crystal	symmetry	theory	result
calcite-type gallium borate	R-3c	r2SCAN	heat of formation -2.3 eV per atom
CsNi2S3	P-3m1	r2SCAN	5p orbital population per Cs atom (occupied states) 6.0; occupied Cs 5p band center relative to the valence band maximum -8.83 eV; 3d orbital population per Ni atom (occupied states) 8.7; occupied Ni 3d band center relative to the valence band maximum -1.53 eV; 3p orbital population per S atom (occupied states) 4.7; occupied S 3p band center relative to the valence band maximum -3.24 eV